{"compound": "nickel iron fluoride (NiFeF6)", "space_group": "R-3, no. 148", "method": "r²SCAN", "mean atomic volume [A^3/atom]": 11.6}
{"compound": "beryllium zinc sulfide (BeZnS2)", "space_group": "R3m, no. 160", "system": "uniaxially strained by +1% along [0001]", "method": "PBEsol", "ΔE vs. the undeformed cell [meV per atom]": 0.741, "σ_uniaxial (tensile > 0) [GPa]": 1.562}
{"compound": "BaMgH2F2", "space_group": "Cmc21, no. 36", "method": "r2SCAN+rVV10", "G-modulus [GPa]": 31.1, "elastic modulus [GPa]": 76.7}
{"compound": "NbW2S3Se3", "space_group": "Cm, no. 8", "method": "PBE+D3(BJ)", "density of states within about 0.2 eV of the Fermi energy [states/eV per atom]": 0.352}
{"compound": "beta-Li3Sb", "system": "uniaxially strained by -0.5% along [111]", "method": "PBEsol", "lowest q = 0 optical phonon frequency ν_opt (minus sign if imaginary) [1/cm]": 179.7}
{"compound": "BaCaTe2S6", "space_group": "R3", "system": "start: r²SCAN", "method": "G₀W₀@r2SCAN", "minimum direct band gap Eg (G0W0 on r2SCAN) [eV]": 2.43, "G₀W₀/r²SCAN gap difference Eg(direct) − Eg(fundamental) [eV]": 0.05}
{"compound": "ZnNH", "space_group": "Pmn21, no. 31", "method": "r²SCAN", "net spin moment [Bohr magnetons per atom]": 0.00}
{"compound": "strontium lanthanum copper hydride (SrLaCuH6)", "space_group": "Cm, no. 8", "method": "r2SCANh", "calculated minimum direct band gap [eV]": 0.89, "theoretical density [g/cm3]": 4.99}
{"compound": "gamma-Ge3N4", "space_group": "Fd-3m", "method": "r²SCAN", "calculated Kane energy at the minimum direct band gap [eV]": 0.00}
{"compound": "lithium scandium beryllium silicide (LiScBe2Si2)", "space_group": "P-3m1, no. 164", "method": "r²SCAN", "theoretical density [g/cm3]": 2.59, "E_coh per atom [eV/atom]": 4.12, "density of states at the Fermi energy [per eV per atom]": 0.20}
{"compound": "TiO(SeO4)", "space_group": "Cc, no. 9", "system": "window: 700 1400", "method": "r2SCAN+rVV10", "scattering efficiency S of the strongest band at Raman shifts from 700 to 1400 cm⁻¹ [10⁻⁹ per cm and steradian]": 273.4, "differential Raman cross-section per unit volume summed over all non-LO lines between 700 and 1400 cm⁻¹ [10⁻⁹ per cm and steradian]": 1148.3, "area of the dominant Raman band in the 700–1400 cm⁻¹ window normalised to the whole-spectrum area [%]": 6, "maximum zone-center phonon frequency without the nonanalytic correction [1/cm]": 1029}
{"compound": "Ba2Co2O5", "space_group": "C2/c", "method": "r2SCAN+U", "theoretical density [g/cm3]": 5.38}